According to r2SCAN meta-GGA, rhombohedral MoB$_{2}$ has a volume of the unit cell (hexagonal axes, Z = 6) of 164.2 Å³.
According to PET-OMat-S (machine-learned potential), MgZnMo$_{2}$N$_{4}$ (space group P$\bar{3}$m1) has a volume of the unit cell of 80.24 Å³ and a number of atoms in the cell of 8.
According to r2SCAN meta-GGA, Mn$_{2}$Co$_{2}$Si (space group R$\bar{3}$m) has a volume of the unit cell (hexagonal axes) of 173.6 Å³, a number of atoms in the cell of 15 and a volume per atom of 11.57 Å³.
According to DFT (PBEsol), ZrLi (space group P4/nmm) (remark: doubtful: it relaxed to a cell whose proportions differ from the given one's by over 8%) has a volume of the unit cell of 83.46 Å³ and a number of atoms in the cell of 4.
At the r²SCAN+D3(BJ) level, In$_{3}$Ga$_{3}$Sb$_{5}$As (space group Pm) shows a volume of the unit cell of 766.0 Å³, a number of atoms in the cell of 24 and a volume per atom of 31.92 Å³.
At the r²SCAN+rVV10 level, SrAuNpTe$_{3}$ (space group Cmcm) shows a volume of the unit cell (24 atoms) of 746.2 Å³.
According to MACE-MPA-0 (machine-learned potential), Y2Al3Si2 (space group C2/m) has a volume of the unit cell of 267.2 Å³ and a number of formula units Z of 2.
According to OFR2, Na$_{3}$AgI$_{3}$Br (space group Pm$\bar{3}$m) has a volume of the unit cell of 233.3 Å³ and a number of atoms in the cell of 8.
At the DFT (PBEsol) level, Sc$_{6}$WO$_{12}$ (space group R$\bar{3}$) shows a volume of the unit cell (hexagonal axes) of 637.1 Å³, a number of atoms in the cell of 57 and a volume per atom of 11.18 Å³.
At the r2SCAN meta-GGA level, RuIr (space group P4/mmm) shows a volume of the unit cell of 27.83 Å³ and a number of formula units Z of 1.
According to SevenNet-0 (machine-learned potential), CoNi$_{2}$Si$_{6}$ (space group P$\bar{3}$m1) has a volume of the unit cell of 118.8 Å³ and a number of atoms in the cell of 9.
At the r2SCAN meta-GGA level, La$_{2}$Pt$_{2}$Sn (space group P4/mbm) shows a volume of the unit cell of 247.6 Å³ and a number of atoms in the cell of 10.
At the r2SCAN meta-GGA level, Cu$_{3}$Ag$_{3}$Sn$_{2}$ (space group Pmm2) shows a volume of the unit cell (Z = 1) of 132.5 Å³.
At the DFT (PBEsol) level, RuB$_{2}$ (space group Fddd) shows a volume of the unit cell of 210.3 Å³, a number of formula units Z of 8 and a volume per atom of 8.763 Å³.
At the r2SCAN meta-GGA level, GdOF (space group Pnma) shows a volume of the unit cell (12 atoms) of 154.7 Å³.
According to r2SCAN meta-GGA, PaNiAg4 (space group P4/nmm) has a volume of the unit cell (Z = 2) of 212.6 Å³.
At the r²SCAN+U+rVV10 level, VSeF$_{2}$ (space group Pmmn) shows a volume of the unit cell of 285.3 Å³ and a number of atoms in the cell of 16.
At the r2SCAN meta-GGA level, Hf5Sb3 (space group P63/mcm) shows a volume of the unit cell (Z = 2) of 345.6 Å³ and a volume per atom of 21.60 Å³.
At the GAM level, MoNi3 (space group Pmmn) shows a volume of the unit cell (8 atoms) of 94.96 Å³ and a volume per atom of 11.87 Å³.
At the r2SCAN meta-GGA level, BaIn2RuO6 (space group C2/m) shows a volume of the unit cell of 329.6 Å³, a number of atoms in the cell of 20 and a volume per atom of 16.48 Å³.
According to r2SCAN meta-GGA, Ag$_{4}$Sn$_{3}$Se$_{8}$ (space group R$\bar{3}$m) has a volume of the unit cell (hexagonal axes) of 1124 Å³ and a number of atoms in the cell of 45.
According to HSE06 hybrid DFT, Al$_{2}$NP (space group R3m) has a volume of the unit cell (hexagonal axes, Z = 6) of 359.6 Å³.
According to DFT (PBEsol), HfNbRuCu (space group Pmmm) has a volume of the unit cell of 63.22 Å³ and a number of atoms in the cell of 4.
According to DFT-LDA, Ag$_{2}$NiSi (space group P6$_{3}$/mmc) has a volume of the unit cell of 115.2 Å³, a number of atoms in the cell of 8 and a volume per atom of 14.40 Å³.